DFT results

BeCdSn₂P₄ in I4̄ / r2SCAN / r2SCAN-BTE phonon thermal conductivity at 300 K, maximised over all directions 18.64 W/(m K)
SnGe₃O₈ in Cmmm, temperature: 300 / r2SCAN / r2SCAN-BTE phonon thermal conductivity at 300 K, maximised over all directions 35.04 W/(m K) / mean κ_lat at 300 K with no phonon–isotope scattering (r2SCAN phonon BTE) 29.39 W/(m K) / r2SCAN BTE 4ph share of heat-carrying phonon scattering at T = 300 K 3.3 % / mean free path above which phonons carry half of the heat at 300 K (Boltzmann transport, r²SCAN) 54.1 nm / κph,a (300 K, r2SCAN BTE) 23.39 W/(m K) / component of the lattice thermal conductivity tensor along b at 300 K (DFT-r2SCAN, BTE) 25.97 W/(m K)
Ga₂Te₅ in I4/m, temperature: 300 / r2SCAN+rVV10 / r2SCAN-BTE phonon thermal conductivity at 300 K, maximised over all directions 4.31 W/(m K) / mean κ_lat at 300 K with no phonon–isotope scattering (r2SCAN phonon BTE) 3.18 W/(m K) / r2SCAN BTE 4ph share of heat-carrying phonon scattering at T = 300 K 7.9 % / mean free path above which phonons carry half of the heat at 300 K (Boltzmann transport, r²SCAN) 59.6 nm / κph,a (300 K, r2SCAN BTE) 2.54 W/(m K) / component of the lattice thermal conductivity tensor along b at 300 K (DFT-r2SCAN, BTE) 2.54 W/(m K)
Sr2In2S5 in P-3m1 / r2SCAN+rVV10 / r2SCAN-BTE phonon thermal conductivity at 300 K, maximised over all directions 7.20 W/(m K)
Mg₂HgTe₃ in Imm2, temperature: 300 / r2SCAN / r2SCAN-BTE phonon thermal conductivity at 300 K, maximised over all directions 2.19 W/(m K) / mean κ_lat at 300 K with no phonon–isotope scattering (r2SCAN phonon BTE) 1.82 W/(m K) / r2SCAN BTE 4ph share of heat-carrying phonon scattering at T = 300 K 27.2 % / mean free path above which phonons carry half of the heat at 300 K (Boltzmann transport, r²SCAN) 83.8 nm / κph,a (300 K, r2SCAN BTE) 1.56 W/(m K) / component of the lattice thermal conductivity tensor along b at 300 K (DFT-r2SCAN, BTE) 2.19 W/(m K)
GeSiAs2 in P3m1, temperature: 300 / r2SCAN+D4 / r2SCAN-BTE phonon thermal conductivity at 300 K, maximised over all directions 58.70 W/(m K) / mean κ_lat at 300 K with no phonon–isotope scattering (r2SCAN phonon BTE) 41.77 W/(m K) / r2SCAN BTE 4ph share of heat-carrying phonon scattering at T = 300 K 7.8 % / mean free path above which phonons carry half of the heat at 300 K (Boltzmann transport, r²SCAN) 193.8 nm / κph,a (300 K, r2SCAN BTE) 58.70 W/(m K) / component of the lattice thermal conductivity tensor along b at 300 K (DFT-r2SCAN, BTE) 58.70 W/(m K)
CuCd₂GaTe₄ in I4̄, temperature: 300 / r2SCAN+rVV10 / r2SCAN-BTE phonon thermal conductivity at 300 K, maximised over all directions 4.78 W/(m K) / mean κ_lat at 300 K with no phonon–isotope scattering (r2SCAN phonon BTE) 4.65 W/(m K) / r2SCAN BTE 4ph share of heat-carrying phonon scattering at T = 300 K 20.1 % / mean free path above which phonons carry half of the heat at 300 K (Boltzmann transport, r²SCAN) 156.8 nm / κph,a (300 K, r2SCAN BTE) 4.78 W/(m K) / component of the lattice thermal conductivity tensor along b at 300 K (DFT-r2SCAN, BTE) 4.78 W/(m K)
BiS₂ in C2/m / r2SCAN+rVV10 / r2SCAN-BTE phonon thermal conductivity at 300 K, maximised over all directions 2.47 W/(m K)